Calculated properties

Crystal & Symmetry & Theory & 44 component of the elastic stiffness tensor in Voigt notation [GPa] & 55 component of the elastic stiffness tensor in Voigt notation [GPa] & 66 component of the elastic stiffness tensor in Voigt notation [GPa] & 14 component of the elastic stiffness tensor in Voigt notation [GPa] & 15 component of the elastic stiffness tensor in Voigt notation [GPa] & 16 component of the elastic stiffness tensor in Voigt notation [GPa] \\
\hline
Ca$_{2}$Mg(PO$_{4}$)$_{2}$·2H$_{2}$O & P$\bar{1}$, No. 2 & r2SCAN & 51.1 & 45.7 & 53.2 & 1.9 & 0.6 & -12.6 \\
CrMgSF$_{5}$ & P$\bar{1}$, No. 2 & r2SCAN+U & 34.3 & 23.5 & 35.2 & 16.5 & 0.9 & 2.0 \\